Simulation summary

Calculations on a S vacancy defect (Vac_S) in 8H-ZnS (site 2b at 1/3 2/3 0.47) with HSE06 yield a transition level above valence band (+2/0) of 1.58 eV, a transition level below conduction band (+2/0) of 1.80 eV, a transition level above valence band (0/-1) of 3.08 eV, a transition level below conduction band (0/-1) of 0.31 eV, a transition level above valence band (-1/-2) of 3.08 eV and a transition level below conduction band (-1/-2) of 0.30 eV.

Calculations on C incorporated on the Al sublattice next to F incorporated on the O sublattice (C_Al–F_O) in alpha-Al2O3 (No. 167) with PBE0 (remark: C_Al–F_O can rearrange into a lower defect) yield a transition level above valence band (+3/+2) of 0.61 eV, a transition level above valence band (+2/+1) of 4.77 eV and a transition level above valence band (+1/0) of 5.12 eV.

With r²SCAN with HSE06 band edges, we obtain for Zn on Sr's site in SrZn2(AsO4)2 (P21/c) a transition level above valence band (+1/0) of 1.30 eV and a transition level below conduction band (+1/0) of 3.78 eV.

With PBE0, we obtain for a nitrogen–silicon divacancy (Vac_N–Vac_Si) in β-Si3N4 (No. 176) a transition level above valence band (+2/+1) of 0.76 eV, a transition level above valence band (+1/0) of 1.37 eV, a transition level above valence band (0/-1) of 1.70 eV and a transition level above valence band (-1/-3) of 2.79 eV.

With HSE06, we obtain for Cd incorporated on the Ga sublattice next to Si incorporated on the Ga sublattice (Cd_Ga–Si_Ga) in wurtzite GaN a transition level above valence band (+1/0) of 0.10 eV and a transition level below conduction band (+1/0) of 3.10 eV.

Calculations on Al on Sn's site in Cd2SnSiP4 (I-4) with HSE06 (remark: further charges may be stable) yield a transition level above valence band (+1/-1) of 0.13 eV and a transition level below conduction band (+1/-1) of 1.82 eV.

Calculations on Ge on Mg's site in MgGe2O5 (P-1) with HSE06 (remark: further charges may be stable) yield a transition level above valence band (+2/0) of 3.23 eV and a transition level below conduction band (+2/0) of 1.43 eV.

With HSE06, we obtain for N incorporated on the O sublattice (N_O) in zircon-type ZrSiO4 a transition level above valence band (0/-1) of 2.48 eV and a transition level below conduction band (0/-1) of 3.96 eV.

With r²SCAN+rVV10 with HSE06 band edges, we obtain for Ba on Cs's site in CsYCdSe3 (Cmcm) (remark: further charges may be stable) a transition level above valence band (+1/-1) of 2.75 eV and a transition level below conduction band (+1/-1) of 0.39 eV.

With HSE06, we obtain for O incorporated on the F sublattice next to a Ca vacancy defect (O_F–Vac_Ca) in CaF2 (No. 225) (remark: O_F–v_Ca(+1) can rearrange into a lower defect; the host may rearrange around O_F–v_Ca(+1); O_F–v_Ca can rearrange into a lower defect) a transition level above valence band (+2/+1) of 0.69 eV and a transition level below conduction band (+2/+1) of 8.76 eV.

Calculations on a H interstitial defect (H_i) in Al7YN8 (No. 8) with HSE06 yield a transition level above valence band (+1/-1) of 3.06 eV and a transition level below conduction band (+1/-1) of 1.47 eV.

With PBE0, we obtain for B on Si's site next to Hf on Si's site in α-quartz SiO2 (P3221) a transition level above valence band (0/-1) of 2.45 eV.

Calculations on Sb incorporated on the Ge sublattice (Sb_Ge) in ordered Sn0.75Ge0.25O2 (No. 71) with HSE06 yield a transition level above valence band (+1/0) of 2.87 eV and a transition level below conduction band (+1/0) of 0.02 eV.

Calculations on an O vacancy defect (Vac_O) in Mg2OSe (No. 59) with r²SCAN with HSE06 band edges (remark: further charges may be stable) yield a transition level above valence band (+2/+1) of 1.11 eV, a transition level below conduction band (+2/+1) of 2.46 eV, a transition level above valence band (+1/0) of 1.85 eV and a transition level below conduction band (+1/0) of 1.72 eV.

With DD-RSH-CAM, we obtain for an Ag vacancy defect (Vac_Ag) in wurtz-kesterite SnCdAg2S4 (site 2a at 0.26 0.33 0.75) (remark: further charges may be stable) a transition level above valence band (+1/-1) of 0.35 eV and a transition level below conduction band (+1/-1) of 1.72 eV.

With HSE06, we obtain for N on O's site next to interstitial H in wurtzite ZnO (P63mc) a transition level above valence band (+1/0) of 0.28 eV and a transition level below conduction band (+1/0) of 2.25 eV.

With DD-RSH-CAM, we obtain for Mg incorporated on the Na sublattice (Mg_Na) in PdNa2O2 (No. 71) (remark: further charges may be stable) a transition level above valence band (+1/0) of 3.27 eV and a transition level below conduction band (+1/0) of 1.59 eV.

Calculations on Al incorporated on the Ti sublattice (Al_Ti) in TiPdO4 (No. 109) with HSE06 (remark: further charges may be stable) yield a transition level above valence band (0/-1) of 0.38 eV and a transition level below conduction band (0/-1) of 1.78 eV.

With HSE06, we obtain for a Cd vacancy defect (Vac_Cd) in Cd2MgTe3 (No. 9) (site 4a at 0.0 0.25 0.5) (remark: further charges may be stable) a transition level above valence band (+2/0) of 0.40 eV, a transition level below conduction band (+2/0) of 1.75 eV, a transition level above valence band (0/-2) of 0.77 eV and a transition level below conduction band (0/-2) of 1.38 eV.

With HSE06, we obtain for a vacancy of O next to interstitial H in hexagonal La2O3 (P-3m1) a transition level above valence band (-2/-3) of 4.94 eV and a transition level below conduction band (-2/-3) of 0.37 eV.

Calculations on Sm incorporated on the Sr sublattice (Sm_Sr) in brownmillerite-type In2Sr2O5 with r²SCAN with HSE06 band edges (remark: 4f levels left out) yield a transition level above valence band (+1/0) of 2.28 eV and a transition level below conduction band (+1/0) of 0.03 eV.

With HSE06, we obtain for C incorporated on the P sublattice (C_P) in orthorhombic CdP2 (site 4a at 0.01 0.73 0.15) a transition level above valence band (+1/0) of 0.55 eV, a transition level below conduction band (+1/0) of 1.57 eV, a transition level above valence band (0/-1) of 0.55 eV and a transition level below conduction band (0/-1) of 1.57 eV.

With HSE06, we obtain for a Se vacancy defect (Vac_Se) in Cd2Mg2TeSe3 (No. 5) (site 4c at 0.25 0.24 0.26) (remark: further charges may be stable) a transition level above valence band (+2/0) of 1.42 eV and a transition level below conduction band (+2/0) of 0.96 eV.

Calculations on O vacancy in Na2Ca3Si6O16 (P-1) (site 2i at 0.28 1.0 0.98) with DD-RSH-CAM (remark: further charges may be stable) yield a transition level above valence band (+2/0) of 5.05 eV and a transition level below conduction band (+2/0) of 3.74 eV.